DFT results

Li4Ag2BiSb (space group P-4m2) by PBEsol => cell volume 146.1 Å³, number of atoms in the cell 8
FrScTe2 (space group P63/mmc) by LDA => volume of the unit cell 270.6 Å³, number of atoms in the cell 8, volume per atom 33.82 Å³